First-principles data

[r2SCAN] ZnB3O4(OH)3 (P21/c): linear pressure coefficient of Eg = 75.2 meV/GPa, calculated volume deformation potential of the band gap aV = -4.43 eV, calculated logarithmic volume derivative of the minimum direct bandgap = -4.43 eV, B = 58.9 GPa
[HSE06] K3NaP2O6F2 (P-3m1): ion-clamped dielectric constant = 2.15, optical refractive index = 1.47, optical anisotropy Δn = 0.020, R (below Eg) = 0.036, electronic contribution to the polarizability = 13.8 Å³ per formula unit